Simulation summary

DFT-PBEsol predicts that YScN2 [P4/mmm, No. 123] has a conventional cell volume (4 atoms) of 51.37 Å³ and a volume per atom of 12.84 Å³. DFT (LDA) predicts that C40 TaGe2 has a conventional cell volume (Z = 3) of 139.8 Å³. DFT-PBEsol predicts that Ta2W3 [Fmmm, No. 69] has a conventional cell volume (20 atoms) of 326.9 Å³. DFT-PBEsol predicts that HfNbCoSi2 [C2/m, No. 12] has a conventional cell volume (Z = 4) of 290.6 Å³ and a volume per atom of 14.53 Å³.